Compound; Symmetry; Method; Result
EuN2H14B2; Pbcn; r2SCAN+rVV10; "electric field gradient V_zz at N -7.15 ×10²¹ V/m²; η of the EFG at N 0.05; N NQCC (absolute value) 3.53 MHz; highest ν_NQR(N) 2.70 MHz; electric field gradient V_zz at Eu -13.9 ×10²¹ V/m²; η of the EFG at Eu 0.43"
InCdRbF6; Imma; DFT-r2SCAN; "electric field gradient V_zz at In 5.85 ×10²¹ V/m²; η of the EFG at In 0.55; In NQCC (absolute value) 109 MHz; highest ν_NQR(In) 17.8 MHz"
SnVSb; Fddd; DFT-r2SCAN; "electric field gradient V_zz at V -2.85 ×10²¹ V/m²; η of the EFG at V 0.79; V NQCC (absolute value) 3.58 MHz; highest ν_NQR(V) 0.715 MHz; electric field gradient V_zz at Sn -21.2 ×10²¹ V/m²; η of the EFG at Sn 0.23"
ordered IrIn0.5Al0.5; P4/mmm; DFT-r2SCAN; "electric field gradient V_zz at In -4.38 ×10²¹ V/m²; η of the EFG at In 0.00; In NQCC (absolute value) 81.7 MHz; highest ν_NQR(In) 13.6 MHz; electric field gradient V_zz at Al -0.32 ×10²¹ V/m²; η of the EFG at Al 0.00"